DFT results

Within r2SCAN with HSE06 band edges, an In_Zn center in zinc selenite (space group #62) (in the growth regime where the defect forms most readily) (remark: further charges may be stable) is found to have an E_form at the VBM (q = +1) of -1.51 eV.

Within SCAN, Ti5VPb2O (space group #8) (remark: doubtful: it includes the strain energy of another functional's geometry) is found to have a mixing enthalpy with respect to P-3m1 Ti6Pb2O and P-3m1 V6Pb2O of -5.688 meV/atom.